At the r²SCAN level, CaLaPd₄ (F-43m) shows a unit cell volume (24 atoms) of 466.3 Å³.